Simulation summary

tetragonal CaHf2O6Pb (P4/mmm) by r²SCAN => unit cell volume 138.4 Å³, number of formula units Z 1, volume per atom 13.84 Å³
cubic FeH6LiNa2 (Fm-3m) by PBEsol => unit-cell volume (40 atoms) 350.7 Å³, volume per atom 8.768 Å³
monoclinic Ge2HfLa2Zr (C2/m) by PBEsol => cell volume 290.7 Å³, number of formula units Z 2, volume per atom 24.23 Å³
monoclinic Cu2V3W5 (P2_1/m) by r²SCAN => volume of the conventional unit cell (80 atoms) 1146 Å³